DFT results

r²SCAN run on cubic manganese iron rhodium silicide (MnFeRhSi) [F-43m, #216] finished: intensity reflection coefficient at 450 nm = 51 %, intensity reflection coefficient at 550 nm = 50 %, intensity reflection coefficient at 633 nm = 48 %, intensity reflection coefficient at 650 nm = 48 %
r²SCAN run on tetragonal barium technetium oxide (Ba4Tc3O10) [I4/mmm, #139] finished: Ba 5p orbital occupancy per atom = 5.9, VBM-referenced center of mass of the occupied Ba 5p partial DOS = -12.04 eV, Tc 4d orbital occupancy per atom = 4.8, VBM-referenced center of mass of the occupied Tc 4d partial DOS = -3.68 eV, O 2p orbital occupancy per atom = 5.1, VBM-referenced center of mass of the occupied O 2p partial DOS = -3.77 eV
r2SCAN+SOC run on ScPdSi [P31m], Y substituting for Sc, 1 in 9 finished: density of states N(E) averaged over approximately EF ± 0.4 eV = 0.492 states/eV per atom
BEEF-vdW run on LaSc2F3At6 [Cm], on the lattice of LaY2F3At6 (remark: doubtful: this method may have relaxed the cell to another structure than the given one) finished: calculated lowest direct bandgap = 1.382 eV
r²SCAN run on MgZnSeTe [Cc] finished: lowest zone-center optical phonon frequency (negative if imaginary) = 65.09 1/cm, one-third of the trace of the high-frequency dielectric tensor = 5.769, long-wavelength refractive index n∞ averaged over polarisation directions = 2.402
r2SCAN+rVV10 with HSE06 band edges run on orthorhombic MgCaSrSbAs [Cmc21, #36], Li on the Ca site (Li_Ca), in the growth that favours it most finished: formation energy (charge 0, Fermi level at VBM) = 1.86 eV, formation energy (charge -1, Fermi level at VBM) = 1.91 eV
r2SCAN+rVV10 run on orthorhombic rubidium potassium aluminum phosphide (Rb2KAlP2) [Ibam, #72] finished: E above hull = 0.0 meV per atom, E_coh per atom = 2.87 eV per atom, D_calc = 2.78 g/cc
r2SCAN + SOC run on tetragonal silver copper indium telluride (AgCuIn2Te4) [I-4, #82] (remark: The undoped crystal's own electrons and holes change the coefficient by 10 μV/K or more up to 10¹⁸ per cm³ at 600 K and up to 10¹⁹ at 900 K, and the second set's often at heavier doping and lower temperature too. Those values, of which some even have their sign reversed, hang on the gap, and on giving electrons and holes the same relaxation time. r2SCAN usually makes a gap too narrow. HSE06 gives these bands a gap of 0.75 eV) finished: electrical conductivity per relaxation time σ/τ of the undoped material at 300 K = 0.0034 ×10¹⁸ per Ω m s, electrical conductivity per relaxation time σ/τ of the undoped material at 600 K = 0.15 ×10¹⁸ per Ω m s, electrical conductivity per relaxation time σ/τ of the undoped material at 900 K = 0.62 ×10¹⁸ per Ω m s
r²SCAN run on cubic ytterbium palladium hydride (YbPdH3) [Pm-3m, #221] finished: high-energy cut-off of the phonon spectrum = 170 meV
MS2 run on monoclinic OsGe2 (osmium digermanide) [C2/m, #12] finished: formation enthalpy = -0.13 eV per atom
r²SCAN run on hexagonal dysprosium oxide, at 300 K finished: upper cut-off frequency enclosing 50% of the integrated spectral thermal conductivity κ(ω) = 70 1/cm, upper cut-off frequency enclosing 90% of the integrated spectral thermal conductivity κ(ω) = 311 1/cm
HSE06 run on orthorhombic strontium yttrium silver sulfide (SrYAgS3) [Cmcm, #63] finished: calculated bandgap energy = 2.67 eV